First-principles data

Tb3GaO6 (Cmc21) was studied in r²SCANh (remark: 4f moments left out), where its total magnetic moment equals 0.00 μB per formula unit.